At the VASP (mBJ) level, 4 µm of 2H-C, doped to 1e16 cm⁻³ (remark: an upper limit) shows a log10 tunneling leakage at breakdown of -20 A/cm².
According to Band-to-band tunnelling model with HSE06 gap and PBE momentum matrix elements, 2e15 cm-3 doped 2H-BP of thickness 10 µm (remark: an upper limit) has a log10 tunneling leakage at breakdown of -20 A/cm².